Computed values

crystal  symmetry  theory  result
TaNbMoP3  P3m1  PET-MAD-S 1.6 (machine-learned potential)  unit cell volume 92.07 Å³; number of formula units Z 1
Sr₃Zn₂As₂S₂  C2/c  r2SCAN+rVV10  unit cell volume 893.2 Å³; number of atoms in the cell 36
V₂TaNbN₄  P3m1  r2SCAN  unit cell volume 93.98 Å³; number of formula units Z 1
NiAg₆  R3̄m  PET-OMat-S (machine-learned potential)  unit cell volume (hexagonal axes) 353.7 Å³; number of atoms in the cell 21